Simulation summary

r2SCAN+rVV10 predicts that orthorhombic CaAgSb in Pnma, orthorhombic has a mass density of 6.08 g/cm^3, a formation energy with respect to competing phases of 8 meV atom⁻¹ and a cohesive energy Ec of 3.52 eV/atom.

DFT-HSE06 predicts that a defect pair of a vacant arsenic site and oxygen incorporated on the arsenic sublattice in cubic AlAs (remark: the host may rearrange around O_As–v_As(+2); O_As–v_As can rearrange into a lower defect) has a spin magnetic moment in the +2 charge state of 0 μ_B.

DFT-r2SCAN predicts that trigonal Rb3HgNp2O9 in P-3m1, trigonal has an E(VB) − E(VB−1) in the spin channel of the valence-band maximum of 0.22 eV and an energy spacing ΔE between the α- and β-spin valence-band tops of 0.17 eV.

DFT-r2SCAN gives monoclinic Ca2PtRhSi2 in P21/m, monoclinic (under biaxial strain of -0.75% in the (001) plane) a lattice constant a of 7.196 angstrom, a b of 4.017 angstrom, a c-axis length of 8.146 angstrom, a mass density of 6.125 g/cm^3, an average distance from each atom to its closest neighbor of 2.635 angstrom and a shortest Pt–neighbor distance in the first coordination shell of 2.476 angstrom.

DFT-r2SCAN gives R-phase TiNi in P-3, trigonal a ρλ along the worst axis of 24.7 ×10⁻¹⁶ Ω m².

DFT-r2SCAN gives tetragonal CuAl2S4 in I-42m, tetragonal an interband imaginary permittivity ε″ at 0.5 eV of 9.1, an interband imaginary permittivity ε″ at 0.75 eV of 4.9, an interband imaginary permittivity ε″ at 1 eV of 0.91, an interband imaginary permittivity ε″ at 1.25 eV of 2.7, an interband imaginary permittivity ε″ at 1.5 eV of 3.4 and an interband imaginary permittivity ε″ at 2 eV of 1.1.

DFT-r2SCAN gives silver incorporated on the iridium sublattice in tetragonal IrGa4Al in I4/mcm, tetragonal (x_Ag = 12.5%) a mean density of states in a window of roughly ±0.4 eV centred on EF of 0.312 states/eV per atom.

DFT-r2SCAN gives orthorhombic AuAg2In in Pmmm, orthorhombic a lattice constant a of 4.105 angstrom, a b of 4.107 angstrom, a c-axis length of 4.358 angstrom, a mass density of 11.92 g/cm^3 and an average distance from each atom to its closest neighbor of 2.903 angstrom.

DFT-r2SCAN gives trigonal Fe3Al2Si in P-3m1, trigonal a 3d-projected electron count per Fe site in the occupied bands of 7.1, a band center ε_3d − EF of occupied Fe states of -1.76 eV, a 3p-projected electron count per Al site in the occupied bands of 2.3, a band center ε_3p − EF of occupied Al states of -4.42 eV, a 3p-projected electron count per Si site in the occupied bands of 2.9 and a band center ε_3p − EF of occupied Si states of -4.74 eV.

r2SCAN with HSE06 band edges gives P on S's site in IrSbS in Pbca (in the growth that favours it most) a ΔEf(q = -1) with the Fermi energy at the VBM of 1.81 eV.

DFT-r2SCAN gives tetragonal K2PtH4 in P42/mnm, tetragonal an average phonon frequency of the K atoms of 111 cm⁻¹, an average phonon frequency of the Pt atoms of 80 cm⁻¹ and an average phonon frequency of the H atoms of 1090 cm⁻¹.

DFT-HSE06 gives a vacant silver site in tetragonal AgMg2InTe4 in I-42m, tetragonal (remark: further charges may be stable) a transition level ε(0/1-) measured from the VBM of 0.15 eV and a transition level ε(0/1-) measured down from the CBM of 1.91 eV.